DFT results

compound	symmetry	theory	remark	total spin moment [μB/formula unit]
Sc2FeRh4AlB2	P4/mbm	r²SCAN	-	0.00
Cl6 Cu1 Ho1 Sn1	R3	GGA-PBEsol	4f moments left out	0.00
Cr1 Fe4 S8 Ti3	P-3m1	GGA-PBE	another spin order may be lower	12.25
K2Li14Zr3O14	Immm	r²SCAN	-	0.00
La1 Lu1 S2 Se1	Pnma	GGA-PBE	-	0.00
As4 Ga2 Ge1 Zn1	I-4	r²SCAN+rVV10	-	0.00
Np1 O5 Pb2	Immm	r²SCAN	-	0.00
La4 Ni3 Ru1 Si4	Pmm2	r²SCAN	-	0.00
Ca2 Mg1 O6 W1	I4/m	HSE	-	0.00
Br2 Cl4 Pu1 Rb2	C2/m	r²SCAN+U	-	4.00
Fe2Cr3Se8	R3m	optB88-vdW	another spin order may be lower	7.05
C2 Cu1 Sb1 Sc4	P-6m2	r²SCAN	-	0.81
BaMgAs2O7	P21/c	r²SCAN+rVV10	-	0.00
CuTi10N8	P1	r²SCAN	-	0.00
C8H8Br	C222	r²SCAN+rVV10	-	0.00
Bi2 Co1 O6	Pnnm	r²SCAN+U	-	0.00